{"compound": "Y3InGe", "space_group": "Fmm2", "method": "r2SCAN meta-GGA", "d_NN(Y–Ge) [Å]": 2.90, "In–In nearest-neighbor distance [Å]": 2.94, "d_NN(Y–In) [Å]": 3.02}
{"compound": "TiSnSe", "space_group": "P4/nmm", "method": "r2SCAN meta-GGA", "d_NN(Ti–Se) [Å]": 2.69, "Sn–Sn nearest-neighbor distance [Å]": 2.76}
{"compound": "AgNb2F12", "space_group": "P-1", "method": "r²SCAN+rVV10", "d_NN(Nb–F) [Å]": 1.84, "d_NN(Ag–F) [Å]": 2.10}
{"compound": "Sc2CuAg", "space_group": "Fm-3m", "method": "r2SCAN meta-GGA", "d_NN(Sc–Ag) [Å]": 2.89, "d_NN(Sc–Cu) [Å]": 2.89}